First-principles data

Q: What does r²SCAN give for the 193Ir Mössbauer spectrum of Ir$_7$La$_2$ (R$\bar{3}$m)?
A: The ⟨δ⟩ relative to Ir metal is 0.91 mm/s.

Task: estimate the r²SCAN result for MnSbO$_4$ (Cmmm).
Answer: Curie–Weiss temperature -249 K

Q: What does r²SCAN give for Pt$_2$Ca$_3$ (P$\bar{3}$m1)?
A: The ρλ along the worst axis is 28.6 ×10⁻¹⁶ Ω m².

Task: estimate the r²SCAN result for Zn$_8$Pt$_2$Mn (Immm).
Answer: 3d-projected local density of states at the Fermi level per eV per manganese atom 0.47, 5d-projected local density of states at the Fermi level per eV per platinum atom 0.14 and 3d-projected local density of states at the Fermi level per eV per zinc atom 0.006